First-principles data

| Crystal | System | Functional | Upper cut-off frequency enclosing 50% of the integrated spectral thermal conductivity κ(ω) for 100 nm grains [cm⁻¹] | Upper cut-off frequency enclosing 90% of the integrated spectral thermal conductivity κ(ω) for 100 nm grains [cm⁻¹] |
|---|---|---|---|---|
| O1-CoO<sub>2</sub> | 600 K | r2SCAN+U+rVV10 | 188 | 452 |